DFT results

| Formula | Symmetry | Theory | Result |
|---|---|---|---|
| LiAgSn2Si3As6 | I222 | r²SCAN+rVV10 | shear modulus of elasticity 28 GPa; E-modulus 67 GPa |
| CrFe$_2$Ir | I$\bar{4}$m2 | r²SCAN | logarithmic volume derivative of the magnetic moment 1.05; hydrostatic bulk modulus 177 GPa |
| B$_4$C | P1 | r²SCAN | B 2p PDOS per atom integrated over occupied states 2.3; barycentre of the filled part of the B 2p band referenced to the Fermi energy -5.49 eV; C 2p PDOS per atom integrated over occupied states 3.0; barycentre of the filled part of the C 2p band referenced to the Fermi energy -4.88 eV |
| CaCuP | I4$_1$md | r²SCAN | ρλ product along the least favorable axis 63.7 ×10⁻¹⁶ Ω m² |